r2SCAN+rVV10 gives Ge13S50Te37 glass (remark: a learned potential made the glass; this method failed its lab check; its conductivities tend to be low) a thermal conductivity at 300 K from Allen-Feldman theory of 0.130 W/(m K) and a thermal diffusivity at 300 K of 0.104 mm²/s. r2SCAN+rVV10 gives amorphous Si74Y26 oxynitride with 58% N (remark: a learned potential made the glass; this method failed its lab check; its conductivities tend to be low) a thermal conductivity at 300 K from Allen-Feldman theory of 0.896 W/(m K) and a thermal diffusivity at 300 K of 0.440 mm²/s. r2SCAN+rVV10 gives amorphous La50Pb19Hf17Bi14 oxide (remark: a learned potential made the glass; this method failed its lab check; its conductivities tend to be low) a thermal conductivity at 300 K from Allen-Feldman theory of 0.593 W/(m K) and a thermal diffusivity at 300 K of 0.290 mm²/s. r2SCAN+rVV10 gives Si0.66Zr0.19La0.15O1.065N0.573 glass (remark: a learned potential made the glass; this method failed its lab check; its conductivities tend to be low) a thermal conductivity at 300 K from Allen-Feldman theory of 0.795 W/(m K) and a thermal diffusivity at 300 K of 0.388 mm²/s. r2SCAN+rVV10 gives Si65N35 glass (2.564 g/cm3) (remark: a learned potential made the glass; this method failed its lab check; its conductivities tend to be low) a thermal conductivity at 300 K from Allen-Feldman theory of 0.913 W/(m K) and a thermal diffusivity at 300 K of 0.498 mm²/s. r2SCAN+rVV10 predicts that amorphous As45S34Se21 (remark: a learned potential made the glass; this method failed its lab check; its conductivities tend to be low) has a thermal conductivity at 300 K from Allen-Feldman theory of 0.152 W/(m K) and a thermal diffusivity at 300 K of 0.110 mm²/s. r2SCAN+rVV10 predicts that 69.3Al2O3–24.6TiO2–6.1La2O3 glass (mol%) (remark: a learned potential made the glass; this method failed its lab check; its conductivities tend to be low) has a thermal conductivity at 300 K from Allen-Feldman theory of 1.32 W/(m K) and a thermal diffusivity at 300 K of 0.539 mm²/s. r2SCAN+rVV10 predicts that Sb33Ge14Se53 glass (remark: a learned potential made the glass; this method failed its lab check; its conductivities tend to be low) has a thermal conductivity at 300 K from Allen-Feldman theory of 0.159 W/(m K) and a thermal diffusivity at 300 K of 0.121 mm²/s. r2SCAN+rVV10 predicts that amorphous Sn58Al23In19 oxide (remark: a learned potential made the glass; this method failed its lab check; its conductivities tend to be low) has a thermal conductivity at 300 K from Allen-Feldman theory of 0.835 W/(m K) and a thermal diffusivity at 300 K of 0.336 mm²/s. r2SCAN+rVV10 predicts that Si59C41 glass (2.348 g/cm3) (remark: a learned potential made the glass; this method failed its lab check; its conductivities tend to be low) has a thermal conductivity at 300 K from Allen-Feldman theory of 0.857 W/(m K) and a thermal diffusivity at 300 K of 0.481 mm²/s. r2SCAN+rVV10 gives 66ZnO–26SiO2–8WO3 glass (mol%) (remark: a learned potential made the glass; this method failed its lab check; its conductivities tend to be low) a thermal conductivity at 300 K from Allen-Feldman theory of 0.603 W/(m K) and a thermal diffusivity at 300 K of 0.258 mm²/s. r2SCAN+rVV10 predicts that 83.5In2O3–16.5SiO2 glass (mol%) (remark: a learned potential made the glass; this method failed its lab check; its conductivities tend to be low) has a thermal conductivity at 300 K from Allen-Feldman theory of 0.747 W/(m K) and a thermal diffusivity at 300 K of 0.307 mm²/s. r2SCAN+rVV10 gives 27.3In2O3–16.5Al2O3–28.8SiO2–27.3SnO2 glass (mol%) (remark: a learned potential made the glass; this method failed its lab check; its conductivities tend to be low) a thermal conductivity at 300 K from Allen-Feldman theory of 0.731 W/(m K) and a thermal diffusivity at 300 K of 0.309 mm²/s. r2SCAN+rVV10 gives 32.5In2O3–25.2WO3–23.8SnO2–18.5ZnO glass (mol%) (remark: a learned potential made the glass; this method failed its lab check; its conductivities tend to be low) a thermal conductivity at 300 K from Allen-Feldman theory of 0.695 W/(m K) and a thermal diffusivity at 300 K of 0.288 mm²/s. r2SCAN+rVV10 predicts that amorphous Ta63La37 oxide (remark: a learned potential made the glass; this method failed its lab check; its conductivities tend to be low) has a thermal conductivity at 300 K from Allen-Feldman theory of 0.671 W/(m K) and a thermal diffusivity at 300 K of 0.303 mm²/s. r2SCAN+rVV10 predicts that amorphous Ga68In25Zn7 oxide (remark: a learned potential made the glass; this method failed its lab check; its conductivities tend to be low) has a thermal conductivity at 300 K from Allen-Feldman theory of 0.799 W/(m K) and a thermal diffusivity at 300 K of 0.318 mm²/s. r2SCAN+rVV10 gives C63Si32H5 glass (2.462 g/cm3) (remark: a learned potential made the glass; this method failed its lab check; its conductivities tend to be low) a thermal conductivity at 300 K from Allen-Feldman theory of 1.06 W/(m K) and a thermal diffusivity at 300 K of 0.552 mm²/s. r2SCAN+rVV10 predicts that Hf0.93Al0.07O0.786N0.786 glass (remark: a learned potential made the glass; this method failed its lab check; its conductivities tend to be low) has a thermal conductivity at 300 K from Allen-Feldman theory of 0.805 W/(m K) and a thermal diffusivity at 300 K of 0.329 mm²/s. r2SCAN+rVV10 gives Ge37As23Se40 glass (remark: a learned potential made the glass; this method failed its lab check; its conductivities tend to be low) a thermal conductivity at 300 K from Allen-Feldman theory of 0.190 W/(m K) and a thermal diffusivity at 300 K of 0.129 mm²/s. r2SCAN+rVV10 gives amorphous Zn67Ge25Ga8 oxide (remark: a learned potential made the glass; this method failed its lab check; its conductivities tend to be low) a thermal conductivity at 300 K from Allen-Feldman theory of 0.703 W/(m K) and a thermal diffusivity at 300 K of 0.279 mm²/s. r2SCAN+rVV10 predicts that amorphous In8Se72Te20 (remark: a learned potential made the glass; this method failed its lab check; its conductivities tend to be low) has a thermal conductivity at 300 K from Allen-Feldman theory of 0.139 W/(m K) and a thermal diffusivity at 300 K of 0.109 mm²/s. r2SCAN+rVV10 gives Ga30Ge10Te44Se16 glass (remark: a learned potential made the glass; this method failed its lab check; its conductivities tend to be low) a thermal conductivity at 300 K from Allen-Feldman theory of 0.163 W/(m K) and a thermal diffusivity at 300 K of 0.127 mm²/s. r2SCAN+rVV10 gives amorphous La2O3 (remark: a learned potential made the glass; this method failed its lab check; its conductivities tend to be low) a thermal conductivity at 300 K from Allen-Feldman theory of 0.732 W/(m K) and a thermal diffusivity at 300 K of 0.357 mm²/s. r2SCAN+rVV10 predicts that 51.3HfO2–46.2SiO2–2.6Ta2O5 glass (mol%) (remark: a learned potential made the glass; this method failed its lab check; its conductivities tend to be low) has a thermal conductivity at 300 K from Allen-Feldman theory of 0.609 W/(m K) and a thermal diffusivity at 300 K of 0.290 mm²/s.